Computed values

* monoclinic Ag2BiScS4 [P2/m]: HSE06 with spin–orbit coupling undoped Seebeck coefficient with scattering by density of states (600 K) 591 μV/K, undoped Seebeck coefficient with scattering by density of states (900 K) 402 μV/K
* monoclinic Au4In2Bi [C2/c]: DFT (r2SCAN) electrons per atom (filled shells, Bi 6s) 1.9, band centre from the Fermi level (filled shells, Bi 6s) -10.93 eV, electrons per atom (filled shells, Bi 6p) 3.2, band centre from the Fermi level (filled shells, Bi 6p) -3.33 eV
* orthorhombic Y2Ni2Zn [Immm]: PBEsol+DMFT largest lasting moment of a d shell in the paramagnet 0.035 μB, largest instantaneous moment of a d shell 0.994 μB, mass enhancement of the quasiparticles 1.113
* cubic holmium nitride [Fm-3m], holes: r²SCAN with spin–orbit coupling (remark: The undoped crystal's own electrons and holes change the coefficient by 10 μV/K or more up to 10¹⁹ per cm³ at 600 K and up to 10²⁰ at 900 K, and the second set's often at heavier doping and lower temperature too. Those values, of which some even have their sign reversed, hang on the gap, and on giving electrons and holes the same relaxation time. r2SCAN usually makes a gap too narrow. In the DFT code and without spin-orbit coupling, HSE06 gives these bands a gap of 0.89 eV) highest power factor over relaxation time (300 K) 12 ×10¹⁰ W/(m K² s), highest power factor over relaxation time (600 K) 49 ×10¹⁰ W/(m K² s), highest power factor over relaxation time (900 K) 110 ×10¹⁰ W/(m K² s)
* cubic V6AlGe [Pm-3]: DFT (r2SCAN) reflectance (450 nm) 58 %, reflectance (550 nm) 60 %, reflectance (633 nm) 62 %, reflectance (650 nm) 62 %
* Ti3Sn [Cmcm]: DFT (r2SCAN) mean linear thermal expansion at 300 K 10.0 ppm/K, fully quasi harmonic thermal expansion at 300 K 10.5 ppm/K, electrons part of thermal expansion 0.1 ppm/K, mean Gruneisen parameter at 300 K 1.48, thermal pressure at 300 K 3.2 MPa/K, zero point swelling 0.42 % of volume
* amorphous Hf18.18Si18.18N18.18O45.45 (at.%), interstitial carbon, avg. over sites: DFT (r2SCAN) (remark: the same calculation in HSE06 failed its lab check in oxides; a learned potential made the glass) transition level above valence band (+2/0) 1.65 eV, transition level above valence band (+1/-1) 1.77 eV, transition level above valence band (0/-2) 2.03 eV, transition level above valence band (+2/-2) 1.84 eV
* rhombohedral Tl4HfTe4 [R-3]: r²SCAN+rVV10 elastic constant (C11) 42.7 GPa, elastic constant (C12) 18.0 GPa, elastic constant (C13) 23.2 GPa, elastic constant (C33) 34.1 GPa, elastic constant (C44) 15.5 GPa, elastic constant (C14) 4.1 GPa
* monoclinic PdPuO4 [P21/c]: r²SCAN+U largest spin moment within a sphere 2.88 μB, best other order less best altermagnet -1.1 meV per magnetic atom
* rhombohedral CdGe3Br8 [R-3m]: r²SCAN+rVV10 electron mass (in the ab plane) 0.32 m_e, electron mass (along c) 2.6 m_e
* rhombohedral ordered Mg0.25Zn0.75Se [R3m]: AM05 volume 24 Å³/atom
* triclinic CuMn2Ti3(PO4)6 [P1]: r²SCAN+U bulk over shear modulus 2.82, longitudinal sound speed 7.49 km/s, transverse sound speed 3.68 km/s, mean sound speed 4.13 km/s, Debye temperature 532 K, minimum lattice thermal conductivity 1.5 W/(m K)
* tetragonal CoPdZn2N [P4/mmm]: DFT (LDA) density of states within about 0.2 eV of the Fermi level 0.537 states/eV per atom
* rhombohedral InAl6P6Sb [R3m]: DFT (r2SCAN) density 3.100 g/cm³, mean distance to the nearest neighbour 2.396 Å, lattice constant a 3.978 Å, lattice constant c 68.52 Å, mean distance from the In site to its 4 nearest neighbours 2.510 Å
* monoclinic NH4Ga(NH3)F4 [C2/m]: r²SCAN+rVV10 mean Bader charge (Ga) 2.13 e, mean Bader charge (N) -1.18 e, mean Bader charge (H) 0.48 e, mean Bader charge (F) -0.79 e
* Hg(NH2)Cl [Pmma]: r²SCAN+rVV10 (remark: without LO-TO splitting) highest zone-center phonon frequency 3356 cm-1
* monoclinic Rb6AlSb3 [P21/m]: hybrid DFT (HSE06) calculated least direct gap 0.95 eV
* tetragonal Pt4Ni3Ga [I4/mmm]: DFT (r2SCAN) density of states within about 0.2 eV of the Fermi level 0.840 states/eV per atom, spin polarisation near the Fermi level -59.73 %, largest spin moment on one atom 0.909 μB
* SrLa2In9 [P4/mmm]: DFT (r2SCAN) field gradient Vzz (Sr) 0.55 ×10²¹ V/m², field gradient's asymmetry (Sr) 0.00, quadrupole coupling size (Sr) 4.02 MHz, highest NQR line (Sr) 0.670 MHz, field gradient Vzz (La) -0.40 ×10²¹ V/m², field gradient's asymmetry (La) 0.00
* orthorhombic BaCaMgAs2 [Cmc21]: r²SCAN+rVV10 energy above hull 0.0 meV/atom, cohesive energy 3.79 eV/atom, density 4.18 g/cm³
* tetragonal Ti2WSi2 [P4/mbm]: OFR2 density of states within about 0.4 eV of the Fermi level 0.454 states/eV per atom
* tetragonal Li2ZnGeSe4 [I-42m]: PET-MAD-S 1.6 (machine-learned potential) formation energy -0.9 eV/atom
* orthorhombic NiBi3 [Pnma]: r²SCAN+rVV10 resistivity times mean free path along worst axis 37.9 ×10⁻¹⁶ Ω m²
* orthorhombic Nb5B6(010) deposited on tetragonal Mo3B2(100): r²SCAN+rVV10 work of separation 5.80 J/m², shortest distance across 2.48 Å, contact potential 0.73 eV